Computed values

ClCuHgSe (space group Pbam) was studied in r2SCAN, where its bulk modulus equals 35 GPa.
Within EV93, the neutral v_Ga defect (site 2 of 4) in BGa4InP6 (space group P1) (periodic cell with 24 atoms) is found to have a calculated widest gap near the Fermi level of 0.714 eV and a calculated gap between filled and empty levels of 0.000 eV.
Sr3Mg2Sb4 (space group C2/m) was studied in r2SCAN+rVV10, from the Fermi surface, where its mean plasma frequency equals 1.05 eV.
Fe2HfIn (space group Pmma) was studied in r2SCAN, where its nearest neighbours (Fe–Fe) equals 2.42 Å, its nearest neighbours (Fe–Hf) equals 2.58 Å and its nearest neighbours (Fe–In) equals 2.70 Å.
Within r2SCAN+rVV10 with HSE06 band edges, P42/nmc HfO2(101) on I41/amd GdVO4(100) (remark: 4f levels left out) is found to have a valence offset (film less substrate) of -0.112 eV and a conduction offset (film less substrate) of 1.73 eV.
The neutral B_i defect in As4GeS3Y8 (space group R-3m) (periodic cell with 32 atoms) was studied in r2SCAN, where its density of states within about 0.4 eV of the Fermi level equals 0.232 states/eV per atom.
B2FeMn2 (space group P4/mbm) was studied in r2SCAN, where its colour CIELAB (L*) equals 81, its colour CIELAB (a*) equals 0.00, its colour CIELAB (b*) equals 10 and its colour CIELAB (C*) equals 10.
Pt4Si12Sr (space group Im-3) was studied in r2SCAN, where its nearest neighbours (Si–Si) equals 2.38 Å, its nearest neighbours (Pt–Si) equals 2.44 Å and its nearest neighbours (Sr–Si) equals 3.26 Å.